Computed values

According to GGA-PBEsol, NbGe2Sb in R3m has a volume of the conventional unit cell (hexagonal axes, 12 atoms) of 241.1 Å³ and a volume per atom of 20.09 Å³.

According to GGA-PBE, Rb3GdV2O8 in P-3m1 has a volume of the conventional unit cell of 258.7 Å³, a number of formula units Z of 1 and a volume per atom of 18.48 Å³.

At the r2SCAN+D3(BJ) level, C₆H₄Br₂S in #14 shows a volume of the conventional unit cell (Z = 4) of 735.8 Å³ and a volume per atom of 14.15 Å³.

At the PET-OMat-S (machine-learned potential) level, P1 Zn1 in #2 shows a volume of the conventional unit cell of 75.38 Å³ and a number of formula units Z of 2.